DFT results

According to PBE+D3(BJ), AlB3P4 (space group Imm2) has a cell volume (Z = 2) of 268.0 Å³.

According to r2SCAN+rVV10, Ag1 Br4 Cl2 Cs2 Ga1 (space group I4/mmm, No. 139) has a cell volume (Z = 2) of 589.8 Å³.

According to DFT (r2SCAN), copper(I) oxide (space group Pn-3m, No. 224) has a conventional cell volume of 77.25 Å³ and a number of atoms in the cell of 6.

At the AM05 level, scandium aluminum silicide (ScAl2Si2) (space group P-3m1, No. 164) shows a cell volume V (5 atoms) of 90.37 Å³.

At the DFT (r2SCAN) level, Al1 Ga5 P4 Sb2 (space group Pmm2, No. 25) shows a unit cell volume of 274.8 Å³, a number of formula units Z of 1 and a volume per atom of 22.90 Å³.

According to DFT (r2SCAN), NaScPd6 (space group P4/mmm) has a volume of the conventional unit cell (Z = 1) of 126.0 Å³.

At the DFT (r2SCAN) level, C2 Mo1 Si1 (space group P63mc, No. 186) shows a unit cell volume (Z = 2) of 93.07 Å³.

According to DFT (PBE), Sc2CaS4 (space group Fd-3m) has a unit cell volume of 1350 Å³, a number of atoms in the cell of 56 and a volume per atom of 24.11 Å³.

At the DFT (r2SCAN) level, GdFeSi (space group P4/nmm) shows a cell volume V of 110.8 Å³, a number of formula units Z of 2 and a volume per atom of 18.46 Å³.

According to hybrid DFT (HSE06), magnesium gallate (space group R-3, No. 148) has a unit cell volume (hexagonal axes) of 1663 Å³, a number of formula units Z of 18 and a volume per atom of 13.20 Å³.

According to DFT (r2SCAN), francium gallium sulfide (FrGaS2) (space group C2/c, No. 15) has a cell volume of 520.9 Å³ and a number of atoms in the cell of 16.

At the DFT (r2SCAN) level, stannite Cu2HgSnSe4 (space group I-42m, No. 121) shows a volume of the conventional unit cell (16 atoms) of 394.9 Å³.

According to DFT (r2SCAN), Mg2ZnHgSe4 (space group Cm) has a cell volume V (16 atoms) of 417.3 Å³.

According to MACE-MPA-0 (machine-learned potential), MoMnOsZn intermetallic (space group F-43m, No. 216) has a cell volume of 225.9 Å³ and a number of formula units Z of 4.

At the rVV10 level, Ga2NI (space group P3m1) shows a conventional cell volume (16 atoms) of 359.9 Å³ and a volume per atom of 22.49 Å³.

At the r2SCAN+rVV10 level, silver niobium oxide (space group R-3, No. 148) shows a cell volume V (hexagonal axes, Z = 6) of 398.1 Å³ and a volume per atom of 13.27 Å³.

At the DFT (r2SCAN) level, scandium vanadium oxide (Sc2V3O8) (space group C2/m, No. 12) shows a unit-cell volume of 281.8 Å³ and a number of atoms in the cell of 26.

At the DFT (LDA) level, MoAl4 intermetallic (space group I4/m, No. 87) shows a volume of the unit cell (10 atoms) of 148.0 Å³ and a volume per atom of 14.80 Å³.

At the DFT (PBEsol) level, magnesium copper aluminum selenide (Mg2CuAlSe4) (space group I-42m, No. 121) shows a unit cell volume of 377.9 Å³, a number of atoms in the cell of 16 and a volume per atom of 23.62 Å³.

According to PET-OMat-S (machine-learned potential), platinum silver antimonide (Pt6AgSb) (space group Fm-3m, No. 225) has a unit cell volume of 524.5 Å³ and a number of formula units Z of 4.

At the DFT (PBEsol) level, barium peroxide (space group Immm, No. 71) shows a cell volume (Z = 2) of 106.7 Å³ and a volume per atom of 17.78 Å³.

At the PET-MAD-S 1.6 (machine-learned potential) level, silicon dioxide (space group P1, No. 1) shows a volume of the conventional unit cell (12 atoms) of 204.6 Å³.

According to hybrid DFT (HSE06), Ta3Ga intermetallic (space group Pm-3n, No. 223) has a unit-cell volume (Z = 2) of 137.7 Å³ and a volume per atom of 17.22 Å³.

According to DFT (r2SCAN), barium strontium yttrium sulfide (BaSrY2S5) (space group P4/mmm, No. 123) has a cell volume V of 258.3 Å³, a number of formula units Z of 1 and a volume per atom of 28.70 Å³.